Calculated properties

We ran r²SCAN+rVV10 on C<sub>8</sub>H<sub>19</sub>ClGaN in P-1, No. 2 and found that its energy above hull (E<sub>hull</sub>) is 75 meV/atom, its atomisation energy per atom is 4.08 eV atom⁻¹ and its crystal density is 1.50 g/cm3. When Sr2PbNiO5 in Cmc21 is calculated with r²SCAN+U shifted to the HSE06 gap, the real part of the refractive index for E ∥ a at 589 nm is 2.20, the RI at 589 nm (along b) is 2.41 and the refractive index n in the crystallographic c direction at λ = 589 nm is 2.11. We ran r²SCAN on Zr<sub>3</sub>Si<sub>4</sub>C<sub>7</sub> in R3m, No. 160 and found that its mean atomic volume is 12.9 Å^3/atom. We ran r²SCAN, against HSE06's band edges on Al at an interstitial site (Al<sub>i</sub>) in SnInCuSe<sub>4</sub> in I-4, No. 82 and found that its trap depth of the deepest defect level, relative to the nearest band edge is 0.60 eV. We ran r²SCAN on MnAu6Zn12 in R-3 and found that its Mn 3d orbital occupancy per atom is 5.7, its E<sub>F</sub>-referenced center of mass of the occupied Mn 3d partial DOS is -3.22 eV, its Au 5d orbital occupancy per atom is 9.8, its E<sub>F</sub>-referenced center of mass of the occupied Au 5d partial DOS is -5.35 eV, its Zn 3d orbital occupancy per atom is 10 and its E<sub>F</sub>-referenced center of mass of the occupied Zn 3d partial DOS is -7.82 eV. We ran r²SCAN on a neutral missing C atom (v<sub>C</sub>) (site 2 of 3) in Ta<sub>2</sub>Hf<sub>3</sub>C<sub>5</sub> in C2/m, No. 12 (30 atoms per supercell, pure elements as reference) and found that its energy of formation is 1.09 eV. We ran r²SCAN on Pb<sub>3</sub>ZnCa<sub>5</sub> in P6<sub>3</sub>/mcm, No. 193 and found that its color coordinate L* is 78, its a* is -1, its b* value is -1 and its CIELAB chroma C* is 1. We ran r²SCAN on WHoB<sub>4</sub> in Pbam, No. 55 (300 K) and found that its lattice thermal conductivity along the a axis within a single 100 nm grain is 14 W/m·K, its intragranular κ<sub>lat</sub> along the b axis (grain size 100 nm) is 11 W/m·K and its κ<sub>L</sub> ∥ c (within one 100 nm grain) is 14 W/m·K. When GaHfPt<sub>2</sub> in Fm-3m, No. 225 is calculated with r²SCAN, the platinum 5d density of states at the Fermi energy per eV per platinum atom is 0.33, the hafnium 5d density of states at the Fermi energy per eV per hafnium atom is 0.59, the gallium 4s density of states at the Fermi energy per eV per gallium atom is 0.062 and the gallium 4p density of states at the Fermi energy per eV per gallium atom is 0.34. We ran HSE on Zn<sub>2</sub>CdK<sub>2</sub>Te<sub>4</sub> in C2/m, No. 12 and found that its computed VBM–CBM gap is 1.64 eV. When Zn<sub>3</sub>HgCdSe<sub>5</sub> in R3m, No. 160 is calculated with Stillinger-Weber (force field), the second-order elastic constant C<sub>44</sub> is 21.13 GPa, the Poisson's ratio ν<sub>H</sub> in the Hill approximation is 0.309, the longitudinal wave velocity of the polycrystalline aggregate is 3.982 km s⁻¹, the transverse wave speed c<sub>T</sub> in a polycrystalline solid is 2.093 km s⁻¹ and the Debye temperature from elastic wave velocities is 239.3 K. We ran HSE06+SOC on Zr3Ni2Pd2Sb4 in Pm and found that its ratio of electrical conductivity to relaxation time at 300 K without doping is 37 ×10¹⁸ per Ω m s, its ratio of electrical conductivity to relaxation time at 600 K without doping is 38 ×10¹⁸ per Ω m s and its ratio of electrical conductivity to relaxation time at 900 K without doping is 40 ×10¹⁸ per Ω m s. When SrY4Te6 in Cmcm is calculated with r²SCAN+rVV10, the Y 4d orbital occupancy per atom is 2.1, the Te 5s orbital occupancy per atom is 1.7, the E<sub>F</sub>-referenced center of mass of the occupied Te 5s partial DOS is -12.11 eV, the Te 5p orbital occupancy per atom is 4.7 and the E<sub>F</sub>-referenced center of mass of the occupied Te 5p partial DOS is -3.72 eV. We ran DD-RSH-CAM on the Cd self-interstitial (Cd<sub>i</sub>) in CdS in P6<sub>3</sub>mc, No. 186 (remark: further charges may be stable) and found that its (+2/+1) level relative to the valence band maximum is 2.42 eV, its (+2/+1) level's depth below the conduction band minimum is 0.35 eV, its (+1/0) level relative to the valence band maximum is 2.63 eV and its (+1/0) level's depth below the conduction band minimum is 0.15 eV. When GaMnNa<sub>2</sub>S<sub>4</sub> in I-4, No. 82 is calculated with r²SCAN shifted to the HSE06 gap, the n<sub>⊥c</sub> (λ = 589 nm) is 2.65 and the refractive index n in the crystallographic c direction at λ = 589 nm is 2.33. We ran r²SCAN on YSeS in Immm, No. 71 (remark: has imaginary modes) and found that its largest imaginary phonon frequency is -97 1/cm, its highest lattice vibrational frequency is 323 1/cm and its maximum longitudinal phonon frequency at the Gamma point is 319 1/cm.